Simulation summary

formula	space group	case	theory	remark	result
Lu2O2(O2)	C2/m, #12	free carriers (electrons)	r²SCAN with spin–orbit coupling	-	maximum power factor per unit relaxation time (PF/τ) at 300 K 18 ×10¹⁰ W/(m K² s); maximum power factor per unit relaxation time (PF/τ) at 600 K 39 ×10¹⁰ W/(m K² s); maximum power factor per unit relaxation time (PF/τ) at 900 K 50 ×10¹⁰ W/(m K² s)
BaAg2SnSe3S	P1, #1	free carriers (electrons)	r²SCAN with spin–orbit coupling	The undoped crystal's own electrons and holes change the coefficient by 10 μV/K or more up to 10¹⁸ per cm³ at 600 K and up to 10¹⁹ at 900 K, and the second set's often at heavier doping and lower temperature too. Those values hang on the gap, and on giving electrons and holes the same relaxation time. r2SCAN usually makes a gap too narrow. HSE06 gives these bands a gap of 0.98 eV	maximum power factor per unit relaxation time (PF/τ) at 300 K 7.0 ×10¹⁰ W/(m K² s); maximum power factor per unit relaxation time (PF/τ) at 600 K 12 ×10¹⁰ W/(m K² s); maximum power factor per unit relaxation time (PF/τ) at 900 K 16 ×10¹⁰ W/(m K² s)
Ag2HgGeTe2S2	C2	electrons	r²SCAN with spin–orbit coupling	The undoped crystal's own electrons and holes change the coefficient by 10 μV/K or more up to 10¹⁸ per cm³ at 600 K and up to 10¹⁹ at 900 K, and the second set's often at heavier doping and lower temperature too. Those values hang on the gap, and on giving electrons and holes the same relaxation time. r2SCAN usually makes a gap too narrow. HSE06 gives these bands a gap of 0.75 eV	(S²σ/τ)_max at T = 300 K subject to abs(S) ≥ 100 μV/K 1.2 ×10¹⁰ W/(m K² s); (S²σ/τ)_max at T = 600 K subject to abs(S) ≥ 100 μV/K 8.6 ×10¹⁰ W/(m K² s)
Lu2Zr2O7	C2/m, #12	free carriers (electrons)	HSE06 with spin–orbit coupling	-	maximum power factor per unit relaxation time (PF/τ) at 300 K 2.9 ×10¹⁰ W/(m K² s); maximum power factor per unit relaxation time (PF/τ) at 600 K 8.0 ×10¹⁰ W/(m K² s); maximum power factor per unit relaxation time (PF/τ) at 900 K 14 ×10¹⁰ W/(m K² s)
Ca2CdAs2	Cmc2_1, #36	free carriers (electrons)	r²SCAN with spin–orbit coupling	-	(S²σ/τ)_max at T = 300 K subject to abs(S) ≥ 100 μV/K 7.1 ×10¹⁰ W/(m K² s)
podlesnoite (BaCa2(CO3)2F2)	-	free carriers (electrons)	r²SCAN with spin–orbit coupling	-	maximum power factor per unit relaxation time (PF/τ) at 300 K 7.9 ×10¹⁰ W/(m K² s); maximum power factor per unit relaxation time (PF/τ) at 600 K 16 ×10¹⁰ W/(m K² s); maximum power factor per unit relaxation time (PF/τ) at 900 K 23 ×10¹⁰ W/(m K² s)
HoAgSn	P6_3mc, #186	hole-type charge carriers	HSE06 hybrid DFT	-	maximum power factor per unit relaxation time (PF/τ) at 300 K 0.25 ×10¹⁰ W/(m K² s); maximum power factor per unit relaxation time (PF/τ) at 600 K 1.0 ×10¹⁰ W/(m K² s); maximum power factor per unit relaxation time (PF/τ) at 900 K 1.9 ×10¹⁰ W/(m K² s)
BaSrS2	R-3m	holes	r²SCAN with spin–orbit coupling	-	maximum power factor per unit relaxation time (PF/τ) at 300 K 16 ×10¹⁰ W/(m K² s); maximum power factor per unit relaxation time (PF/τ) at 600 K 55 ×10¹⁰ W/(m K² s); maximum power factor per unit relaxation time (PF/τ) at 900 K 84 ×10¹⁰ W/(m K² s)
K2PdF4	C2/m	holes	HSE06 with spin–orbit coupling	The holes are so heavy that they may hop rather than move in bands, which the calculation assumes	maximum power factor per unit relaxation time (PF/τ) at 300 K 5.7 ×10¹⁰ W/(m K² s); maximum power factor per unit relaxation time (PF/τ) at 600 K 4.0 ×10¹⁰ W/(m K² s); maximum power factor per unit relaxation time (PF/τ) at 900 K 3.0 ×10¹⁰ W/(m K² s)
LaYZr2O7	Imma	electrons	HSE06 with spin–orbit coupling	-	maximum power factor per unit relaxation time (PF/τ) at 300 K 3.4 ×10¹⁰ W/(m K² s); maximum power factor per unit relaxation time (PF/τ) at 600 K 8.7 ×10¹⁰ W/(m K² s); maximum power factor per unit relaxation time (PF/τ) at 900 K 14 ×10¹⁰ W/(m K² s)
TaSiAs	P4/nmm, #129	hole-type charge carriers	r²SCAN with spin–orbit coupling	The undoped crystal's own electrons and holes change the coefficient by 10 μV/K or more up to 10²¹ per cm³ at 300 K, up to 10²¹ at 600 K and up to 10²¹ at 900 K, and the second set's often at heavier doping and lower temperature too. Those values hang on the overlap, and on giving electrons and holes the same relaxation time. r2SCAN can close a real gap. HSE06 gives these bands no gap	maximum power factor per unit relaxation time (PF/τ) at 300 K 2.4 ×10¹⁰ W/(m K² s); maximum power factor per unit relaxation time (PF/τ) at 600 K 3.0 ×10¹⁰ W/(m K² s); maximum power factor per unit relaxation time (PF/τ) at 900 K 2.1 ×10¹⁰ W/(m K² s)
CaSi7N10	Pc, #7	hole-type charge carriers	HSE06 with spin–orbit coupling	-	maximum power factor per unit relaxation time (PF/τ) at 300 K 8.6 ×10¹⁰ W/(m K² s); maximum power factor per unit relaxation time (PF/τ) at 600 K 12 ×10¹⁰ W/(m K² s); maximum power factor per unit relaxation time (PF/τ) at 900 K 15 ×10¹⁰ W/(m K² s)
ZrSn2Se4	Pbam, #55	free carriers (electrons)	r²SCAN with spin–orbit coupling	The undoped crystal's own electrons and holes change the coefficient by 10 μV/K or more up to 10¹⁸ per cm³ at 600 K and up to 10¹⁹ at 900 K, and the second set's often at heavier doping and lower temperature too. Those values hang on the gap, and on giving electrons and holes the same relaxation time. r2SCAN usually makes a gap too narrow. HSE06 gives these bands a gap of 0.99 eV	maximum power factor per unit relaxation time (PF/τ) at 300 K 21 ×10¹⁰ W/(m K² s); maximum power factor per unit relaxation time (PF/τ) at 600 K 33 ×10¹⁰ W/(m K² s); maximum power factor per unit relaxation time (PF/τ) at 900 K 42 ×10¹⁰ W/(m K² s)
Ag3InGa2Se6	I-4	electrons	HSE06 with spin–orbit coupling	-	maximum power factor per unit relaxation time (PF/τ) at 300 K 1.3 ×10¹⁰ W/(m K² s); maximum power factor per unit relaxation time (PF/τ) at 600 K 3.6 ×10¹⁰ W/(m K² s); maximum power factor per unit relaxation time (PF/τ) at 900 K 6.4 ×10¹⁰ W/(m K² s)
Sr2SeS	P4/mmm, #123	hole-type charge carriers	HSE06 with spin–orbit coupling	-	(S²σ/τ)_max at T = 600 K subject to abs(S) ≥ 100 μV/K 20 ×10¹⁰ W/(m K² s)
BaP4Te2	Pnma, #62	hole-type charge carriers	HSE06 with spin–orbit coupling	-	maximum power factor per unit relaxation time (PF/τ) at 300 K 11 ×10¹⁰ W/(m K² s); maximum power factor per unit relaxation time (PF/τ) at 600 K 16 ×10¹⁰ W/(m K² s); maximum power factor per unit relaxation time (PF/τ) at 900 K 17 ×10¹⁰ W/(m K² s)
Ba2AlTe4	P21/m	electrons	HSE06 with spin–orbit coupling	-	maximum power factor per unit relaxation time (PF/τ) at 300 K 6.8 ×10¹⁰ W/(m K² s)
Bi14Mo5O36	C2	electrons	HSE06 hybrid DFT	-	maximum power factor per unit relaxation time (PF/τ) at 300 K 3.2 ×10¹⁰ W/(m K² s); maximum power factor per unit relaxation time (PF/τ) at 600 K 3.2 ×10¹⁰ W/(m K² s); maximum power factor per unit relaxation time (PF/τ) at 900 K 2.8 ×10¹⁰ W/(m K² s)
Sr2YAlS5	Cmc21	holes	HSE06 with spin–orbit coupling	-	maximum power factor per unit relaxation time (PF/τ) at 300 K 4.5 ×10¹⁰ W/(m K² s); maximum power factor per unit relaxation time (PF/τ) at 600 K 11 ×10¹⁰ W/(m K² s); maximum power factor per unit relaxation time (PF/τ) at 900 K 19 ×10¹⁰ W/(m K² s)
Ge2O3	R-3, #148	hole-type charge carriers	r²SCAN with spin–orbit coupling	-	maximum power factor per unit relaxation time (PF/τ) at 300 K 3.5 ×10¹⁰ W/(m K² s); maximum power factor per unit relaxation time (PF/τ) at 600 K 14 ×10¹⁰ W/(m K² s); maximum power factor per unit relaxation time (PF/τ) at 900 K 31 ×10¹⁰ W/(m K² s)
YAs3O9	Cc, #9	free carriers (electrons)	HSE06 with spin–orbit coupling	-	maximum power factor per unit relaxation time (PF/τ) at 300 K 3.1 ×10¹⁰ W/(m K² s); maximum power factor per unit relaxation time (PF/τ) at 600 K 8.4 ×10¹⁰ W/(m K² s); maximum power factor per unit relaxation time (PF/τ) at 900 K 14 ×10¹⁰ W/(m K² s)
Mo2Sb2O11	R-3m	holes	HSE06 with spin–orbit coupling	-	maximum power factor per unit relaxation time (PF/τ) at 300 K 22 ×10¹⁰ W/(m K² s); maximum power factor per unit relaxation time (PF/τ) at 600 K 33 ×10¹⁰ W/(m K² s); maximum power factor per unit relaxation time (PF/τ) at 900 K 36 ×10¹⁰ W/(m K² s)
epsilon-InSe	-	hole-type charge carriers	HSE06 with spin–orbit coupling	-	maximum power factor per unit relaxation time (PF/τ) at 300 K 5.4 ×10¹⁰ W/(m K² s)
SrZn(CN2)2	Cmcm, #63	free carriers (electrons)	r²SCAN with spin–orbit coupling	-	maximum power factor per unit relaxation time (PF/τ) at 300 K 5.4 ×10¹⁰ W/(m K² s); maximum power factor per unit relaxation time (PF/τ) at 600 K 13 ×10¹⁰ W/(m K² s); maximum power factor per unit relaxation time (PF/τ) at 900 K 22 ×10¹⁰ W/(m K² s)
Sr2GeO4	P2_1/c, #14	hole-type charge carriers	r²SCAN with spin–orbit coupling	The holes are so heavy that they may hop rather than move in bands, which the calculation assumes	maximum power factor per unit relaxation time (PF/τ) at 300 K 7.2 ×10¹⁰ W/(m K² s); maximum power factor per unit relaxation time (PF/τ) at 600 K 6.5 ×10¹⁰ W/(m K² s)
antiperovskite Mg3BiN	-	hole-type charge carriers	HSE06 with spin–orbit coupling	-	(S²σ/τ)_max at T = 600 K subject to abs(S) ≥ 100 μV/K 12 ×10¹⁰ W/(m K² s); (S²σ/τ)_max at T = 900 K subject to abs(S) ≥ 100 μV/K 23 ×10¹⁰ W/(m K² s)
SnSiO3	R-3	electrons	r²SCAN with spin–orbit coupling	-	maximum power factor per unit relaxation time (PF/τ) at 300 K 19 ×10¹⁰ W/(m K² s); maximum power factor per unit relaxation time (PF/τ) at 600 K 38 ×10¹⁰ W/(m K² s); maximum power factor per unit relaxation time (PF/τ) at 900 K 55 ×10¹⁰ W/(m K² s)
pilsenite (Bi4Te3)	R-3m	holes	r²SCAN with spin–orbit coupling	The undoped crystal's own electrons and holes change the coefficient by 10 μV/K or more up to 10¹⁹ per cm³ at 300 K, up to 10²⁰ at 600 K and up to 10²⁰ at 900 K, and the second set's often at heavier doping and lower temperature too. Those values, of which some even have their sign reversed, hang on the overlap, and on giving electrons and holes the same relaxation time. r2SCAN can close a real gap	maximum power factor per unit relaxation time (PF/τ) at 300 K 20 ×10¹⁰ W/(m K² s)
perovskite HgTiO3	R-3c, #167	hole-type charge carriers	r²SCAN with spin–orbit coupling	-	(S²σ/τ)_max at T = 300 K subject to abs(S) ≥ 100 μV/K 9.8 ×10¹⁰ W/(m K² s)
SeS	C2, #5	hole-type charge carriers	r²SCAN with spin–orbit coupling	-	maximum power factor per unit relaxation time (PF/τ) at 300 K 8.3 ×10¹⁰ W/(m K² s); maximum power factor per unit relaxation time (PF/τ) at 600 K 23 ×10¹⁰ W/(m K² s); maximum power factor per unit relaxation time (PF/τ) at 900 K 39 ×10¹⁰ W/(m K² s)
Ni2In-type SrH2	-	hole-type charge carriers	HSE06 with spin–orbit coupling	-	maximum power factor per unit relaxation time (PF/τ) at 300 K 4.9 ×10¹⁰ W/(m K² s); maximum power factor per unit relaxation time (PF/τ) at 600 K 12 ×10¹⁰ W/(m K² s); maximum power factor per unit relaxation time (PF/τ) at 900 K 20 ×10¹⁰ W/(m K² s)
Ba2CaMgAl2F14	C2/c	holes	r²SCAN with spin–orbit coupling	The holes are so heavy that they may hop rather than move in bands, which the calculation assumes	maximum power factor per unit relaxation time (PF/τ) at 300 K 7.2 ×10¹⁰ W/(m K² s); maximum power factor per unit relaxation time (PF/τ) at 600 K 6.9 ×10¹⁰ W/(m K² s); maximum power factor per unit relaxation time (PF/τ) at 900 K 5.8 ×10¹⁰ W/(m K² s)